Compound, Symmetry, Case, Method, Result
monoclinic Y3CoTe(110) slab, P21/m, 3.5-Å-thick slab, vdW-DF2, density of electronic states g(E) within roughly 0.2 eV on either side of the Fermi level 1.122 states/eV per atom
orthorhombic CsNaNbOF5, Pbcn, -, r²SCAN, average Bader volume of Cs 35.3 Å3; average Bader volume of Na 8.2 Å3; average Bader volume of Nb 9.0 Å3; average Bader volume of O 18.9 Å3; average Bader volume of F 16.5 Å3
orthorhombic SrCaZn4, Imm2, -, r²SCAN, interband part of Im ε(ω) at a photon energy of 3 eV 7.9; interband part of Im ε(ω) at a photon energy of 5 eV 3.9
MoNiAl2, Fm-3m, +3% biaxial strain in the (001) plane, PBEsol, in-plane ρ0 × λ (⊥ c) 7.039 10⁻¹⁶ Ω m²; ρλ product along [001] 7.844 10⁻¹⁶ Ω m²; mean in-plane stress (negative in compression) 6.127 GPa
WC-type NbN, P-6m2, [11-20]–[1-100] shear strain: +3%, SevenNet-l3i5 (machine-learned potential), lowest optical phonon frequency at Γ (imaginary shown as negative) 433.2 1/cm
orthorhombic LaCuO3(010) slab, Pbcm, 12.6-Å-thick slab, HSE06, surface IP 5.65 eV
orthorhombic Fe2WO6, Pnnm, -, r2SCAN+U, "mh* (∥ b) 0.99 m_0; hole mass parallel to the c-axis 1.2 m_0; m*h,a 2.4 m_0"
orthorhombic HfTi2AlN, Cmcm, -, r²SCAN, electric field gradient Vzz at Hf 29.8 ×10²¹ V/m²; electric field gradient asymmetry η at the hafnium nucleus 0.06; unsigned quadrupole coupling constant (QCC) of Hf 2430 MHz; highest nuclear quadrupole resonance frequency of hafnium 521 MHz; electric field gradient Vzz at Ti 4.07 ×10²¹ V/m²; electric field gradient asymmetry η at the titanium nucleus 0.19